Calculated properties

At the HSE06 level, Sn2MgO5 (space group Cmcm, No. 63) shows a valence band complexity factor Nv*K* from HSE06 of 4.5, a smallest eigenvalue of the HSE06 hole effective mass tensor of 0.63 m_0, a largest principal hole effective mass (HSE06) of 15.26 m_0, a smallest HSE06 direct gap between the top two valence bands near the band edge of 0.19 eV, an assured hole Fermi surface complexity factor (HSE06) of 4.2 and an assured hole DOS mass mdh calculated with the HSE06 hybrid functional of 3.78 m_0.

According to HSE06, ZnInAl4As5Te (space group Pc) has a valence band complexity factor Nv*K* from HSE06 of 1.4, a smallest eigenvalue of the HSE06 hole effective mass tensor of 0.44 m_0, a largest principal hole effective mass (HSE06) of 0.63 m_0, a smallest HSE06 direct gap between the top two valence bands near the band edge of 0.02 eV, an assured hole Fermi surface complexity factor (HSE06) of 1.4 and an assured hole DOS mass mdh calculated with the HSE06 hybrid functional of 0.69 m_0.